DFT results

* Mg-Hf-Rh-In compound MgHfRhIn (space group P4mm): r²SCAN main component Vzz of the EFG tensor at Mg 0.45 ×10²¹ V/m², Mg quadrupolar asymmetry parameter ηQ 0.00, absolute value of the nuclear quadrupole coupling constant of magnesium 2.19 MHz, frequency of the uppermost Mg NQR line 0.656 MHz, main component Vzz of the EFG tensor at Hf 10.3 ×10²¹ V/m², Hf quadrupolar asymmetry parameter ηQ 0.00
* Sr2CaP4 (space group Fdd2), neutral Sr vacancy, Sr-rich: r²SCAN+rVV10 total moment difference (final − initial) 0.0 Bohr magnetons
* copper magnesium oxide CuMgO2 (space group Cmme): HSE max abs(m) in Cu atomic spheres 0.71 Bohr magnetons, max abs(m) in O atomic spheres 0.12 Bohr magnetons
* Y-Co-Ni-In compound Y2CoNiIn4 (space group Amm2): PET-OMat-S (machine-learned potential) bulk modulus B0 78 GPa
* copper gold fluoride CuAu2F6 (space group C2/c): r²SCAN effective electron mass at 8° to the a direction 2.3 m0, electron mass parallel to the b-axis 17 m0, electron effective mass at 8° from the normal to the ab plane 18 m0
* ordered Sc4Sn0.5Si1.5N (space group Amm2): GGA-PBEsol enthalpy of formation -1.09 eV/atom
* SrMnPoO6 (space group P312): r²SCAN abs(m_spin) on Mn (SOC) 2.46 Bohr magnetons
* ZnKBP2O8 (space group C2/c): r²SCAN B/G ratio 1.83, longitudinal acoustic velocity 4.91 km/s, shear-wave speed cs 2.76 km/s, mean acoustic wave velocity 3.07 km/s, TD 388 K, minimal lattice thermal conductivity (k_min) 1.0 W m⁻¹ K⁻¹
* KN3H8 (space group C2221): r²SCAN+rVV10 bulk modulus B0 17 GPa
* MgV2O3 (space group C2/m): HSE maximum atomic magnetic moment μ_max 2.16 Bohr magnetons, saturation magnetic polarisation Js 0.00 T, min(E_non-FM) − EFM -291 meV per magnetic atom
* Sc-Ir-Al compound Sc4Ir3Al16 (space group P4/mmm): r²SCAN (remark: metallic, and in good metals electrons carry most of the heat) B/G ratio 1.73, longitudinal acoustic velocity 6.26 km/s, shear-wave speed cs 3.57 km/s, mean acoustic wave velocity 3.97 km/s, TD 458 K, minimal lattice thermal conductivity (k_min) 1.1 W m⁻¹ K⁻¹
* Ca8AsP3I4 (space group R-3m), Li_Ca defect, Wyckoff position 18h (0.16, 0.84, 0.6): r²SCAN+rVV10 with HSE06 band edges (remark: further charges may be stable) transition level ε(0/−1) measured from the VBM 0.58 eV, transition level ε(0/−1) measured down from the CBM 1.69 eV
* AgFeO4 (space group P-1), at 300 K: r²SCAN+U median group velocity of heat-carrying phonons along the direction of lowest thermal conductivity 1.6 km/s, median τ of heat-carrying phonons along the direction of lowest κ 9.9 ps
* potassium lithium vanadium oxide K2LiVO4 (space group C2/m): r²SCAN stabilization energy due to electron self-trapping 0.95 eV, depth of the electron polaron state below the conduction band minimum 2.10 eV, depth of the self-trapped electron level on V 2.10 eV
* La-Pd-Zn-In compound La2Pd3Zn4In (space group P-4m2): r²SCAN R(450 nm) 51 %, R(550 nm) 57 %, R(633 nm) 62 %, R(650 nm) 64 %
* Nb-Pd compound Nb2Pd3 (space group Immm), uniaxial [010] strain of +3%: MACE-MPA-0 (machine-learned potential) elastic strain energy 6.767 meV/atom, tension-positive uniaxial stress 4.605 GPa
* α-BaZrP2O8: GW (G₀W₀@r²SCAN) computed band-gap energy 7.55 eV
* rhodium iridium germanide RhIrGe2 (space group P21/m): r²SCAN total DOS at the Fermi energy calculated with SOC 0.48 per eV per atom
* BeO2H2(011)/Ca2Ge(001) interface: r²SCAN+rVV10 with HSE06 band edges VBM of the film relative to the substrate -5.85 eV, CBM of the film relative to the substrate 1.05 eV
* manganese palladium telluride MnPdTe4 (space group C2/m): GGA-PBEsol shortest interatomic distance d_min 2.611 Å
* C12H10Cl2N2 (space group P21/c): r²SCAN+rVV10 shifted to the HSE06 gap refractive index extrapolated to infinite wavelength 1.85, high-frequency relative permittivity 3.41, refractive index n (λ = 589 nm) 1.91, long-wavelength Δn 0.293, birefringence at a wavelength of 589 nm 0.353, Abbe no. 18
* Ru2Si (space group C2/m), (100) surface, 9.7 Å film: GGA-PBEsol surface energy σ 3.04 J m-2
* niobium chromium silicide NbCrSi (space group P-62m), (10-11) surface: r²SCAN work function Φ 3.79 eV
* potassium bismuth protactinium oxide K2BiPaO6 (space group Fm-3m): r²SCAN shifted to the HSE06 gap with spin–orbit coupling direct absorption onset at α = 10 μm⁻¹ 3.50 eV, linear absorption coefficient (direct transitions, 589 nm) 0.00 per μm, photovoltaic efficiency limit of a 0.5 μm film from direct optical transitions 1.6 %